First-principles data

Fr₂Pu₂O₇ (C2/m) was studied in r2SCAN shifted to the HSE06 gap, where its refractive index at long wavelengths equals 2.07, its electronic permittivity equals 4.26, its refractive index at 589 nm equals 2.32, its birefringence at long wavelengths equals 0.115, its birefringence at 589 nm equals 0.406 and its onset of direct absorption at 1 per μm equals 2.32 eV.
Within revTPSS, HfCu₄Al (F4̄3m) is found to have a formation energy of -0.19 eV/atom.
La₃Sc₃As₂S (Cm) was studied in DFT-PBEsol, where its density of states within about 0.4 eV of the Fermi level equals 1.143 states/eV per atom, its highest zone-centre vibration of the computed cell equals 306.8 cm⁻¹, its Poisson's ratio (Hill average) equals 0.279, its longitudinal speed of sound in a polycrystal equals 4.346 km/s, its transverse speed of sound in a polycrystal equals 2.405 km/s and its elastic Debye temperature equals 274.3 K.
Cs₂MoI₆ (P3̄m1) (fixed Cs₂UI₆ cell) was studied in PBEsol+U, where its net magnetic moment equals 0.22 μB/atom.
P incorporated on the Cr sublattice (P_{Cr}) in AgBiCr₂O₈ (I4̄) (Wyckoff 2d, x = 0, y = 0.5, z = 0.75, chemical potentials from the competing phases the host would decompose into) was studied in r2SCAN with HSE06 band edges (remark: further charges may be stable; By its imaginary polar vibration the perfect crystal would distort at 0 K, and these numbers are for the undistorted form), where its formation energy with Fermi level at valence band top (charge -1) equals 2.22 eV.
AuAgBr₆ (P312) was studied in DFT-r2SCAN, where its volume equals 27.8 Å³/atom.
Sc₃TlC (Pm3̄m) was studied in DFT-r2SCAN, where its electrons per atom (filled shells, C 2p) equals 3.5 and its band centre from the Fermi level (filled shells, C 2p) equals -2.54 eV.
Within DFT-r2SCAN, TaMoV₂GeSi (Pm) is found to have a mean distance from the Mo site to its 5 nearest neighbours of 2.576 Å.
AlAs (110)/AlInP₂ (112) [zincblende (110)] was studied in DFT-HSE06 (remark: not checked against measurements), where its valence offset (film less substrate) equals 0.14 eV and its conduction offset (film less substrate) equals -0.06 eV.
an Y₂NiIr₄Si₃(112) slab (P4̄m2) (terminated by IrSi over Y₂NiIr₂Si) was studied in DFT-r2SCAN, where its work function equals 4.44 eV.
warwickite-type CoFeO(BO₃) was studied in r2SCAN+U, where its electron mass (along b) equals 1.9 m_e, its electron mass (along a) equals 30 m_e and its electron mass (along c) equals 34 m_e.
Y₃ZnC (Pnma) was studied in DFT-r2SCAN, where its bulk modulus equals 76 GPa.